Ca3BN2I3 (space group R32, rhombohedral) / r²SCAN+rVV10 shifted to the HSE06 gap / refractive index at 589 nm (across c): 1.97 / refractive index at 589 nm (along c): 2.05
CdCaRb2P2 (space group Ibam, orthorhombic) / r²SCAN+rVV10 shifted to the HSE06 gap / refractive index at 589 nm (along a): 3.02 / refractive index at 589 nm (along b): 2.86 / refractive index at 589 nm (along c): 3.15
SnBaP2Se8 (space group P-3, trigonal) / r²SCAN+rVV10 shifted to the HSE06 gap / refractive index at 589 nm (across c): 2.82 / refractive index at 589 nm (along c): 3.54
GdRbO2 (space group R-3m, rhombohedral) / r²SCAN shifted to the HSE06 gap / refractive index at 589 nm (across c): 1.92 / refractive index at 589 nm (along c): 1.84
NiCr2V3P6O24 (space group P1, triclinic) / r²SCAN+U shifted to the HSE06 gap / refractive index at 589 nm (at 54° from b): 1.74 / refractive index at 589 nm (at 53° from a): 1.82 / refractive index at 589 nm (at 34° from c): 2.05
ordered Rb0.5K0.5BBr4 (space group R-3, rhombohedral) / r²SCAN+rVV10 shifted to the HSE06 gap / refractive index at 589 nm (across c): 1.79 / refractive index at 589 nm (along c): 1.78
TiAg2Tl2Se4 (space group C222, orthorhombic) / r²SCAN+rVV10 shifted to the HSE06 gap / refractive index at 589 nm (along a): 3.33 / refractive index at 589 nm (along b): 3.54 / refractive index at 589 nm (along c): 3.27
VCsCl14 (space group C2, monoclinic) / r²SCAN+rVV10 shifted to the HSE06 gap / refractive index at 589 nm (nearly perpendicular to the bc plane): 0.87 / refractive index at 589 nm (along b): 1.83 / refractive index at 589 nm (at 10° from c): 2.29
RbSr(BH4)3 (space group Pna21) / r²SCAN shifted to the HSE06 gap / refractive index at 589 nm (along a): 1.59 / refractive index at 589 nm (along b): 1.60 / refractive index at 589 nm (along c): 1.59
Cu2FeIrO4 (space group P-3m1) / r²SCAN+U shifted to the HSE06 gap / refractive index at 589 nm (across c): 2.94 / refractive index at 589 nm (along c): 2.73
TaY3O7 (space group P-1, triclinic) / r²SCAN shifted to the HSE06 gap / refractive index at 589 nm (at 38° from c): 2.00 / refractive index at 589 nm (at 48° from a): 2.01 / refractive index at 589 nm (at 30° from b): 2.05
ZrCoTlSe3 (space group P21/m, monoclinic) / r²SCAN+rVV10 shifted to the HSE06 gap / refractive index at 589 nm (at 29° from a): 3.48 / refractive index at 589 nm (along b): 3.64 / refractive index at 589 nm (at 50° from c): 4.11
Al2SrS4 (space group Fddd, orthorhombic) / r²SCAN shifted to the HSE06 gap / refractive index at 589 nm (along a): 2.17 / refractive index at 589 nm (along b): 2.15 / refractive index at 589 nm (along c): 2.10
PdK3F6 (space group P21/c, monoclinic) / r²SCAN shifted to the HSE06 gap / refractive index at 589 nm (along b): 1.52 / refractive index at 589 nm (nearly perpendicular to the bc plane): 1.53 / refractive index at 589 nm (at 8° from c): 1.54
Tm2ErK3Se6 (space group C2/m, monoclinic) / r²SCAN+rVV10 shifted to the HSE06 gap / refractive index at 589 nm (perpendicular to the ab plane): 2.30 / refractive index at 589 nm (along a): 2.45 / refractive index at 589 nm (along b): 2.45
Pd2CoNa2O6 (space group C2/m, monoclinic) / r²SCAN+U shifted to the HSE06 gap / refractive index at 589 nm (perpendicular to the ab plane): 2.34 / refractive index at 589 nm (along b): 2.93 / refractive index at 589 nm (along a): 2.96
Np3RbCs2O12 (space group R-3m, rhombohedral) / r²SCAN shifted to the HSE06 gap / refractive index at 589 nm (across c): 2.23 / refractive index at 589 nm (along c): 2.01
Cs4Na2BiAs (space group P-6m2) / r²SCAN shifted to the HSE06 gap+SOC / refractive index at 589 nm (across c): 2.60 / refractive index at 589 nm (along c): 2.49
ordered Na2AuSb0.5As0.5 (space group Amm2, orthorhombic) / r²SCAN shifted to the HSE06 gap / refractive index at 589 nm (along a): 2.56 / refractive index at 589 nm (along b): 3.09 / refractive index at 589 nm (along c): 4.75
C8H2I3NO4Pb (space group P31, trigonal) / r²SCAN+rVV10 shifted to the HSE06 gap / refractive index at 589 nm (across c): 2.25 / refractive index at 589 nm (along c): 1.88
Rb3Ce2ScS6 (space group C2/m) / r²SCAN+rVV10 shifted to the HSE06 gap / refractive index at 589 nm (perpendicular to the ab plane): 2.01 / refractive index at 589 nm (along a): 2.13 / refractive index at 589 nm (along b): 2.13
Cd2MgP2 (space group P-3m1, trigonal) / r²SCAN shifted to the HSE06 gap / refractive index at 589 nm (across c): 4.24 / refractive index at 589 nm (along c): 4.56
Ca2MgMoN4 (space group Pmn21) / r²SCAN shifted to the HSE06 gap / refractive index at 589 nm (along a): 2.43 / refractive index at 589 nm (along b): 2.40 / refractive index at 589 nm (along c): 2.38
InPSe3S (space group P1, triclinic) / r²SCAN+rVV10 shifted to the HSE06 gap / refractive index at 589 nm (at 31° from c): 2.68 / refractive index at 589 nm (at 47° from a): 2.78 / refractive index at 589 nm (at 43° from a): 2.79
C17H11NO (space group Pc, monoclinic) / r²SCAN+rVV10 shifted to the HSE06 gap / refractive index at 589 nm (at 16° from a): 1.70 / refractive index at 589 nm (along b): 2.03 / refractive index at 589 nm (at 17° from c): 3.32
AcCmV2O8 (space group I-4m2, tetragonal) / r²SCAN shifted to the HSE06 gap / refractive index at 589 nm (across c): 2.00 / refractive index at 589 nm (along c): 2.16
C2H8I3NSn (space group Pna21) / r²SCAN+rVV10 shifted to the HSE06 gap / refractive index at 589 nm (along a): 2.29 / refractive index at 589 nm (along b): 2.22 / refractive index at 589 nm (along c): 2.35
C12H16N4Na (space group C2/c, monoclinic) / r²SCAN+rVV10 shifted to the HSE06 gap / refractive index at 589 nm (at 52° from c): 1.60 / refractive index at 589 nm (along b): 2.07 / refractive index at 589 nm (at 30° from a): 2.57
CrTeBr (space group P3m1, trigonal) / r²SCAN+rVV10 shifted to the HSE06 gap / refractive index at 589 nm (across c): 3.48 / refractive index at 589 nm (along c): 2.99
FeCeBr6 (space group P-31m, trigonal) / r²SCAN+U+rVV10 shifted to the HSE06 gap / refractive index at 589 nm (across c): 2.24 / refractive index at 589 nm (along c): 3.02
WBr2Cl2 (space group C2/m, monoclinic) / r²SCAN+U+rVV10 shifted to the HSE06 gap / refractive index at 589 nm (at 34° from a): 2.24 / refractive index at 589 nm (at 35° from c): 2.65 / refractive index at 589 nm (along b): 2.81
Pb5Bi17O43P5 (space group Cm, monoclinic) / r²SCAN shifted to the HSE06 gap / refractive index at 589 nm (along a): 2.24 / refractive index at 589 nm (along b): 2.26 / refractive index at 589 nm (perpendicular to the ab plane): 2.26